| crystal | space group | theory | result |
|---|---|---|---|
| V3WCo2Ge3 | Amm2 | r2SCAN meta-GGA | unit cell volume 240.7 Å³; number of atoms in the cell 18 |
| monoclinic As1 O10 Ta2 V1 | P2$_{1}$/c | r2SCAN+rVV10 | conventional cell volume 846.7 Å³; number of formula units Z 4; volume per atom 15.12 Å³ |